[DFT-PBEsol] Hf2N2S (space group Immm), -1.2% uniaxial strain along [010]: energy relative to the unstrained structure = 1.833 meV atom⁻¹, uniaxial stress σ (positive in tension) = -2.867 GPa